Computed values

Crystal; Space group; Theory; Result; observed
NaLiBeF4; Pnma; r²SCAN shifted to the HSE06 gap; "long-wavelength index of refraction 1.33; optical dielectric constant 1.76; real part of the complex refractive index at 589 nm 1.33; long-wavelength birefringence 0.002; birefringence Δn at 589 nm 0.002; Abbe number (νd) 130"; -
C8H15ClN2O; P-1; r²SCAN+rVV10 shifted to the HSE06 gap; "long-wavelength index of refraction 1.64; optical dielectric constant 2.70; real part of the complex refractive index at 589 nm 1.66; long-wavelength birefringence 0.139; birefringence Δn at 589 nm 0.151; Abbe number (νd) 44"; -
Na3NdPm2Te6; C2/m, #12; r²SCAN+rVV10 shifted to the HSE06 gap; "long-wavelength index of refraction 2.65; optical dielectric constant 7.02; real part of the complex refractive index at 589 nm 3.05; long-wavelength birefringence 0.173; birefringence Δn at 589 nm 0.327; direct absorption edge (α = 1 μm⁻¹) 2.69 eV"; -
C15H11Cl2NO2; P-1; r²SCAN+rVV10 shifted to the HSE06 gap; "long-wavelength index of refraction 1.83; optical dielectric constant 3.34; real part of the complex refractive index at 589 nm 1.89; long-wavelength birefringence 0.337; birefringence Δn at 589 nm 0.403; Abbe number (νd) 15"; -
SrAgTeF; P4/nmm, #129; r²SCAN shifted to the HSE06 gap; "long-wavelength index of refraction 2.45; optical dielectric constant 6.00; real part of the complex refractive index at 589 nm 2.68; long-wavelength birefringence 0.008; birefringence Δn at 589 nm 0.083; direct absorption edge (α = 1 μm⁻¹) 2.26 eV"; -
α-TcCl3; -; r²SCAN+rVV10 shifted to the HSE06 gap; "long-wavelength index of refraction 2.52; optical dielectric constant 6.34; real part of the complex refractive index at 589 nm 3.02; long-wavelength birefringence 0.174; direct absorption edge (α = 1 μm⁻¹) 1.71 eV"; -
CsAl(SeO4)2; P-3, #147; r²SCAN shifted to the HSE06 gap; "long-wavelength index of refraction 1.65; optical dielectric constant 2.71; real part of the complex refractive index at 589 nm 1.66; long-wavelength birefringence 0.013; birefringence Δn at 589 nm 0.014; Abbe number (νd) 57"; -
C22H44N2O4; P-1, #2; r²SCAN+rVV10 shifted to the HSE06 gap; "long-wavelength index of refraction 1.59; optical dielectric constant 2.52; real part of the complex refractive index at 589 nm 1.60; long-wavelength birefringence 0.060; birefringence Δn at 589 nm 0.063; Abbe number (νd) 67"; -
AgCO3; C2/c, #15; r²SCAN shifted to the HSE06 gap; "long-wavelength index of refraction 2.60; optical dielectric constant 6.75; real part of the complex refractive index at 589 nm 3.74; long-wavelength birefringence 0.975; birefringence Δn at 589 nm 3.375; direct absorption edge (α = 1 μm⁻¹) 1.88 eV"; -
PbZrO3; Imma, #74; r²SCAN shifted to the HSE06 gap + SOC; "long-wavelength index of refraction 2.41; optical dielectric constant 5.83; real part of the complex refractive index at 589 nm 2.53; long-wavelength birefringence 0.025; birefringence Δn at 589 nm 0.039; Abbe number (νd) 16"; PbZrO3 (Pbam): refractive index 2.16 (at 589 nm, least principal value), electronic permittivity 4.8
MgFeF5; C2/c; r²SCAN+U shifted to the HSE06 gap; "long-wavelength index of refraction 1.48; optical dielectric constant 2.19; real part of the complex refractive index at 589 nm 1.50; long-wavelength birefringence 0.041; birefringence Δn at 589 nm 0.045; Abbe number (νd) 44"; -
C9H15NO; P21; r²SCAN+rVV10 shifted to the HSE06 gap; "long-wavelength index of refraction 1.60; optical dielectric constant 2.57; real part of the complex refractive index at 589 nm 1.62; long-wavelength birefringence 0.058; birefringence Δn at 589 nm 0.062; Abbe number (νd) 62"; -
RbCrF4; C2/c, #15; r²SCAN+U shifted to the HSE06 gap; "long-wavelength index of refraction 1.51; optical dielectric constant 2.29; real part of the complex refractive index at 589 nm 1.52; long-wavelength birefringence 0.034; birefringence Δn at 589 nm 0.036; Abbe number (νd) 70"; -
TlNiSbS3; P21/m, #11; r²SCAN+rVV10 shifted to the HSE06 gap; "long-wavelength index of refraction 3.50; optical dielectric constant 12.3; real part of the complex refractive index at 589 nm 3.00; long-wavelength birefringence 1.344; birefringence Δn at 589 nm 0.746; direct absorption edge (α = 1 μm⁻¹) 0.84 eV"; -
KAuI2; R-3m, #166; r²SCAN+rVV10 shifted to the HSE06 gap; "long-wavelength index of refraction 1.74; optical dielectric constant 3.02; real part of the complex refractive index at 589 nm 1.78; long-wavelength birefringence 0.307; birefringence Δn at 589 nm 0.346; Abbe number (νd) 23"; -
Cu4W3MoO16; P1, #1; r²SCAN shifted to the HSE06 gap; "long-wavelength index of refraction 2.29; optical dielectric constant 5.25; real part of the complex refractive index at 589 nm 2.38; long-wavelength birefringence 0.302; birefringence Δn at 589 nm 0.368; Abbe number (νd) 18"; -
LaFe2Br8; Cm; r²SCAN+U+rVV10 shifted to the HSE06 gap; "long-wavelength index of refraction 1.97; optical dielectric constant 3.89; real part of the complex refractive index at 589 nm 2.20; long-wavelength birefringence 0.116; birefringence Δn at 589 nm 0.171; direct absorption edge (α = 1 μm⁻¹) 1.77 eV"; -
RbNa3Ca4Cl12; Im-3, #204; r²SCAN+rVV10 shifted to the HSE06 gap; "long-wavelength index of refraction 1.64; optical dielectric constant 2.68; real part of the complex refractive index at 589 nm 1.66; Abbe number (νd) 46; direct absorption edge (α = 1 μm⁻¹) 6.81 eV; theoretical excess of the optical onset over the energy gap 0.03 eV"; -
La3As2O7Cl; P42/mnm, #136; r²SCAN shifted to the HSE06 gap; "long-wavelength index of refraction 1.90; optical dielectric constant 3.61; real part of the complex refractive index at 589 nm 1.94; long-wavelength birefringence 0.003; birefringence Δn at 589 nm 0.004; Abbe number (νd) 34"; -
Rb3SmEr2S6; C2/m, #12; r²SCAN+rVV10 shifted to the HSE06 gap; "long-wavelength index of refraction 2.15; optical dielectric constant 4.63; real part of the complex refractive index at 589 nm 2.25; long-wavelength birefringence 0.088; birefringence Δn at 589 nm 0.110; Abbe number (νd) 16"; -
HgHF3; P21/c; r²SCAN shifted to the HSE06 gap; "long-wavelength index of refraction 1.62; optical dielectric constant 2.64; real part of the complex refractive index at 589 nm 1.65; long-wavelength birefringence 0.125; birefringence Δn at 589 nm 0.135; Abbe number (νd) 37"; -
CuAmF6; Fm-3m, #225; r²SCAN shifted to the HSE06 gap; "long-wavelength index of refraction 1.92; optical dielectric constant 3.68; real part of the complex refractive index at 589 nm 2.43; direct absorption edge (α = 1 μm⁻¹) 2.43 eV; theoretical excess of the optical onset over the energy gap 0.01 eV; direct absorption edge (α = 10 μm⁻¹) 2.47 eV"; -
Fe3TeO8; P2, #3; r²SCAN+U shifted to the HSE06 gap; "long-wavelength index of refraction 2.71; optical dielectric constant 7.33; real part of the complex refractive index at 589 nm 2.17; long-wavelength birefringence 0.436; birefringence Δn at 589 nm 0.868; direct absorption edge (α = 1 μm⁻¹) 1.27 eV"; -
C15H13Cl2N3O5; Cc, #9; r²SCAN+rVV10 shifted to the HSE06 gap; "long-wavelength index of refraction 1.74; optical dielectric constant 3.03; real part of the complex refractive index at 589 nm 1.78; long-wavelength birefringence 0.086; birefringence Δn at 589 nm 0.094; Abbe number (νd) 29"; -
Cd4SiS6; Cc; r²SCAN shifted to the HSE06 gap; "long-wavelength index of refraction 2.31; optical dielectric constant 5.32; real part of the complex refractive index at 589 nm 2.43; long-wavelength birefringence 0.019; birefringence Δn at 589 nm 0.021; direct absorption edge (α = 1 μm⁻¹) 2.79 eV"; -
C24H28N4O14; P1; r²SCAN+rVV10 shifted to the HSE06 gap; "long-wavelength index of refraction 1.74; optical dielectric constant 3.02; real part of the complex refractive index at 589 nm 1.79; long-wavelength birefringence 0.360; birefringence Δn at 589 nm 0.405; direct absorption edge (α = 1 μm⁻¹) 2.74 eV"; -
SrAl2As2; R-3m, #166; r²SCAN+rVV10 shifted to the HSE06 gap; "long-wavelength index of refraction 3.13; optical dielectric constant 9.77; real part of the complex refractive index at 589 nm 3.84; long-wavelength birefringence 0.099; birefringence Δn at 589 nm 0.540; direct absorption edge (α = 1 μm⁻¹) 1.68 eV"; -
CaLuO(BO3); Pnma, #62; r²SCAN shifted to the HSE06 gap; "long-wavelength index of refraction 1.76; optical dielectric constant 3.11; real part of the complex refractive index at 589 nm 1.78; long-wavelength birefringence 0.030; birefringence Δn at 589 nm 0.031; Abbe number (νd) 60"; -
Bi3Se4Br; C2/m, #12; r²SCAN shifted to the HSE06 gap + SOC; "long-wavelength index of refraction 3.65; optical dielectric constant 13.3; real part of the complex refractive index at 589 nm 4.72; long-wavelength birefringence 0.561; birefringence Δn at 589 nm 0.887; direct absorption edge (α = 1 μm⁻¹) 1.22 eV"; -
BaNi(SO4)2; C2/m, #12; r²SCAN+U shifted to the HSE06 gap; "long-wavelength index of refraction 1.64; optical dielectric constant 2.71; real part of the complex refractive index at 589 nm 1.66; long-wavelength birefringence 0.035; birefringence Δn at 589 nm 0.037; Abbe number (νd) 71"; -
Fr4CdBi2; R-3m, #166; r²SCAN shifted to the HSE06 gap + SOC; "long-wavelength index of refraction 2.67; optical dielectric constant 7.15; real part of the complex refractive index at 589 nm 3.18; long-wavelength birefringence 0.501; birefringence Δn at 589 nm 1.135; direct absorption edge (α = 1 μm⁻¹) 1.05 eV"; -
TlFeCrF6; Cc, #9; r²SCAN+U shifted to the HSE06 gap; "long-wavelength index of refraction 1.60; optical dielectric constant 2.55; real part of the complex refractive index at 589 nm 1.62; long-wavelength birefringence 0.007; birefringence Δn at 589 nm 0.008; Abbe number (νd) 37"; -